rhombohedral CsRb2Al3F12 [#166]
functional: r2SCAN meta-GGA
unit-cell volume (hexagonal axes): 818.6 Å³
number of formula units Z: 3

V2CAsP [P2/m]
functional: rVV10
unit-cell volume (Z = 2): 130.6 Å³
volume per atom: 13.06 Å³

ScIn2AlN4 [Pmmm]
functional: MACE-MPA-0 (machine-learned potential)
unit-cell volume (8 atoms): 92.56 Å³

rhombohedral PbHgSSe [#160]
functional: DFT-LDA
unit-cell volume (hexagonal axes): 365.5 Å³
number of formula units Z: 3